Calculated properties

[DFT-r2SCAN] Ca₂CuGa₃ [#8]: Vzz at the Cu nucleus = 2.29 ×10²¹ V/m², (Vxx − Vyy)/Vzz at the Cu site = 0.12, unsigned quadrupole coupling constant (QCC) of Cu = 12.2 MHz, highest ν_NQR(Cu) = 6.10 MHz
[r²SCAN+U] MnGa2MoO8 [Cmmm] (remark: has imaginary modes; without LO-TO splitting): maximum zone-center phonon frequency (no LO-TO splitting) = 843 cm^-1
[DFT-r2SCAN] BaRhZn3 [Pm-3m]: real part ε1 of the complex permittivity for 633 nm light = 5.6, Im(ε) at 633 nm = 8.0
[r²SCAN+U] CaMnO3 [Pnma]: unsigned quadrupole coupling constant (QCC) of Mn = 2.81 MHz, highest ν_NQR(Mn) = 0.801 MHz
[DFT-r2SCAN] CdI2-type zirconium diselenide: phonon-induced slope of Eg(T) at 300 K without thermal expansion = -0.05 meV/K, electron-phonon zero-point renormalization of the band gap (fixed lattice) = -59 meV, vibrational correction to the static bandgap at 300 K without lattice expansion = -56 meV
[PET-MAD-S 1.6 (machine-learned potential)] HfTi₅C₃N₃ [#99]: compression modulus = 250 GPa
[r²SCAN+rVV10 with HSE06 band edges] AgAuF₄(110)/ZrGeTe₄(010) interface: valence band offset of the film with respect to the substrate = -1.57 eV, conduction band offset of the film with respect to the substrate = 0.0957 eV
[r²SCAN+rVV10] SrZnCl₄ [#88], evaluated at temperature T = 300 K: cubic force at classical thermal amplitudes (% of harmonic) = 24, percent of heat-carrying phonon scattering due to four-phonon processes = 12, percentage contribution of tunneling to thermal conductivity = 17
[SevenNet-0+D3(BJ) (machine-learned potential)] zinc telluride [#181], (112̄0) plane strained biaxially by -2.4%: softest optical mode frequency at q = 0 (negative if unstable) = 23.08 cm^-1
[DFT-r2SCAN] FeNiPdPt [#119]: computed band gap with SOC = 0.00 eV
[r²SCAN+U] Ag₂MnO₃ [#92]: calculated density = 6.84 g/cm³, formation energy with respect to competing phases = 146 meV/atom
[a dielectric-dependent hybrid + spin-orbit coupling] Sr₀.₅Pb₀.₅SnO₃–SrSnO₃ heterointerface grown on Sr₀.₅Pb₀.₅SnO₃(001): valence band offset of the first layer with respect to the second layer = 1.061 eV, computed band gap of the first layer = 3.290 eV, computed band gap of the second layer = 4.224 eV